Compound, Symmetry, Functional, Elastic constant C13 [GPa], Elastic constant C33 [GPa], Elastic constant C44 [GPa], Poisson's ratio (Hill average), Longitudinal speed of sound in a polycrystal [km/s], Transverse speed of sound in a polycrystal [km/s]
BeHg3S4, I-42m, PBEsol, 58.70, 85.30, 31.06, 0.348, 3.762, 1.815